Calculated properties

compound  space group  case  functional  quasi-particle gap from single-shot GW [eV]
Bi$_{2}$AsS$_{2}$  C2/m  -  G0W0 from r2SCAN  0.76
ordered Mg$_{0.5}$Cd$_{0.5}$SiP$_{2}$  I-4  against: GaP  G0W0 from r2SCAN  2.34